| formula | symmetry | case | functional | result |
|---|---|---|---|---|
| tetragonal Cr1 O6 Ta1 Zr1 | #102 | - | r2SCAN+U | linear strain along a (%) per 1% increase in volume 0.39; Δc/c (%) per 1% ΔV/V 0.22 |
| rhombohedral B2 Bi1 K1 O6 | #148 | - | HSE | calculated bandgap 3.1 eV |
| PbBr₂ (100)/Rb₂PtCl₆ (110) interface | - | - | r2SCAN+rVV10 | work of separation W_sep 0.33 J/m^2; shortest distance across the interface 3.14 Å; interface dipole 0.83 eV |
| monoclinic S4 Sn3 | #12 | neutral vacancy on the S sublattice | r2SCAN+rVV10 | total magnetic moment change ΔM upon vacancy formation 0.00 Bohr magnetons |
| Cs2ZrCl6 | Fm-3m | electrons | HSE06 + spin-orbit coupling | thermopower at 600 K for a doping level of 1e+18 cm⁻³ -790 uV/K; thermopower at 600 K for a doping level of 1e+19 cm⁻³ -592 uV/K; thermopower at 600 K for a doping level of 1e+20 cm⁻³ -394 uV/K; thermopower at 600 K for a doping level of 1e+21 cm⁻³ -194 uV/K |
| triclinic MnC₆O₆N₂H₆S₂F₆ | #2 | - | r2SCAN+U+rVV10 | magnetic polarization J 0.17 T |
| trigonal Al1 As1 Ge2 Si2 | #156 | - | HSE | calculated E_g^dir 0.49 eV |
| orthorhombic C1 Cs1 N7 | #19 | - | r²SCAN | bulk modulus divided by modulus of rigidity 1.98; longitudinal speed of sound 2.67 km/s; v_t 1.47 km/s; average speed of sound 1.64 km/s; Debye temperature T_D 192 K; minimal lattice thermal conductivity (k_min) 0.49 W/m·K |